First-principles data

Compound; Space group; Case; Functional; Remark; Result
LuMoN3 (lutetium molybdenum nitride); Cmcm; -; DFT (PBEsol); -; "reciprocal of the direction-averaged inverse hole effective mass 0.638 m0; GH 75.09 GPa; aggregate Young's modulus Y (VRH) 195.0 GPa; Poisson's ratio (Voigt–Reuss–Hill average) 0.298; longitudinal sound speed in the polycrystalline material 5.652 km/s"
BiCuIrO5 (bismuth copper iridium oxide); P-1; -; r2SCAN+U; -; "Ir 5d orbital occupancy per atom 6.5; centroid of the occupied Ir 5d PDOS (EF = 0) -4.02 eV; O 2p orbital occupancy per atom 4.9; centroid of the occupied O 2p PDOS (EF = 0) -4.28 eV"
La2SnS5; Pbam; -; r2SCAN + SOC; The undoped crystal's own electrons and holes change the coefficient by 10 μV/K or more up to 10¹⁸ per cm³ at 300 K, up to 10¹⁹ at 600 K and up to 10²⁰ at 900 K, and the second set's often at heavier doping and lower temperature too. Those values, of which some even have their sign reversed, hang on the gap, and on giving electrons and holes the same relaxation time. r2SCAN usually makes a gap too narrow. HSE06 gives these bands a gap of 0.60 eV; "Seebeck coefficient S of the undoped material at 300 K -178 μV K⁻¹; Seebeck coefficient S of the undoped material at 600 K -92 μV K⁻¹; Seebeck coefficient S of the undoped material at 900 K -75 μV K⁻¹"
Ca2NbVO6; P-1; -; r2SCAN+U; -; "m* of holes at 3° from the normal to (001) 4.5 m0; [110] hole mass 6.5 m0; hole mass along an axis tilted 3° from [1−10] 9.8 m0"
Mg2Al2S5; P-3m1; interstitial Al; hybrid DFT (HSE06); -; "trap level Et − Ev (+3/+1) 1.47 eV; trap depth Ec − Et (+3/+1) 1.47 eV"
intermetallic ScZr2Ir3; P-3m1; -; DFT (r2SCAN); -; "hyperbolic spectral bandwidth Δ(ħω) 0.00 eV; average interband contribution to Im(ε) in the 800–2500 nm range 20"
PtSe2Br2; C2/m; sheet, 1 ML; optB88-vdW; -; valence band maximum below the vacuum level 6.14 eV
In3SbS3; Cm; -; M06-SX; -; calculated minimum direct band gap 0.836 eV
Gd4Mo4O11 (gadolinium molybdenum oxide); Pbam; -; r2SCAN+U; -; "elastic constant C44 42.1 GPa; elastic constant C55 41.5 GPa; elastic constant C66 63.1 GPa"
CrVO2(OH)2; C2/m; -; r2SCAN+U+rVV10; -; "rigidity modulus 49 GPa; tensile modulus 130 GPa"
intermetallic Pt2CoGa; I4/mmm; -; r2SCAN + SOC; -; μ_orb of Co (spins ∥ c) 0.095 μ_B
CaHf3Zr2N6 (calcium hafnium zirconium nitride); C2/m; -; DFT (r2SCAN); -; "reflectance at a wavelength of 450 nm 21 %; reflectance at a wavelength of 550 nm 72 %; reflectance at a wavelength of 633 nm 79 %; reflectance at a wavelength of 650 nm 79 %"
BaCa2RuO5; Immm; -; DFT (r2SCAN); -; "principal EFG component Vzz at the Ba site 13.9 ×10²¹ V/m²; EFG asymmetry parameter η at the Ba site 0.03; Ba quadrupolar coupling magnitude 79.6 MHz; highest nuclear quadrupole resonance frequency of barium 39.8 MHz; principal EFG component Vzz at the Ca site -2.44 ×10²¹ V/m²; EFG asymmetry parameter η at the Ca site 0.82"
intermetallic LaMgZn2; Fm-3m; -; DFT (r2SCAN); -; heat of formation -0.34 eV atom⁻¹
InAtBr; Cm; -; r2SCAN+rVV10; -; "energy above the convex hull 36 meV per atom; density 5.57 g/cm3; formation energy with SOC -0.596 eV atom⁻¹"
YNiTe2 (yttrium nickel telluride); P2/m; -; r2SCAN+rVV10; -; "Fermi-level DOS projected onto Y 4d orbitals (per eV per Y atom) 0.22; Fermi-level DOS projected onto Ni 3d orbitals (per eV per Ni atom) 0.83; Fermi-level DOS projected onto Te 5s orbitals (per eV per Te atom) 0.014; Fermi-level DOS projected onto Te 5p orbitals (per eV per Te atom) 0.27"
CsNbB2O6; Pmn21; substitutional titanium on the niobium site; r2SCAN with HSE06 band edges; -; "zero-phonon line for electron capture in charge state 0 3.34 eV; Franck-Condon shift dFC for capture of an electron by a center of charge 0 1.54 eV; mean energy of the phonons coupled to electron capture by a center of charge 0 66 meV; lower-bound Huang-Rhys factor for capture of an electron by the defect with charge 0 23.4; classical barrier for nonradiative electron capture in the 0 charge state 0.53 eV; PL peak position for radiative electron capture by the 0 charge state 1.80 eV"
Cs2RbSiF7; Cmmm; -; DFT (r2SCAN); -; energy separation ΔE to the next valence band 0.01 eV
Ga2AlN3 (gallium aluminum nitride); Imm2; nitrogen self-interstitial; r2SCAN with HSE06 band edges; -; "trap depth Ec − Et (+2/+1) 3.36 eV; trap level Et − Ev (+1/0) 2.37 eV; trap depth Ec − Et (+1/0) 1.40 eV; trap level Et − Ev (0/-1) 2.63 eV; trap depth Ec − Et (0/-1) 1.13 eV"
LaVNiP2 (lanthanum vanadium nickel phosphide); I-4m2; -; r2SCAN + SOC; -; "μ_orb of V (spins ∥ c) -0.016 μ_B; μ_orb of Ni (spins ∥ c) 0.007 μ_B; V orbital moment for magnetization along the a axis -0.015 μ_B; Ni orbital moment for magnetization along the a axis -0.004 μ_B"
CrUF6 (chromium uranium fluoride); C2/m; -; r2SCAN+U; -; "energy separation between the spin-up and spin-down valence band maxima 5.28 eV; fully spin-polarised energy range at the bottom of the conduction band 0.94 eV"
Tl2U2Se5 (thallium uranium selenide); Cmce; -; r2SCAN+rVV10 shifted to the HSE06 gap; -; "refractive index at 589 nm for light polarized along a 3.27; nb(589 nm) 3.56; refractive index at 589 nm for light polarized along c 3.47"
SmScSi (samarium scandium silicide); I4/mmm; -; DFT (r2SCAN); -; "linear strain along a (%) per 1% increase in volume 0.36; per cent change in c-axis length for a unit-cell volume change of 1 per cent 0.28"
C7H4Cl2O; P21; -; HSE06+D3(BJ); -; calculated electronic band gap 3.67 eV